Calculated properties

[r2SCAN + SOC] monoclinic Li2SnSe3 (space group Cc), negative charge carriers (e⁻): peak relaxation-time-normalized power factor at 300 K = 6.6 ×10¹⁰ W/(m K² s), peak relaxation-time-normalized power factor at 600 K = 16 ×10¹⁰ W/(m K² s), peak relaxation-time-normalized power factor at 900 K = 25 ×10¹⁰ W/(m K² s)